[r2SCAN+rVV10, against HSE06's band edges] InAs, point defect Ge_As: defect's acceptor level, above the valence-band top = 0.12 eV, defect's deepest level, from the nearer band edge = 0.12 eV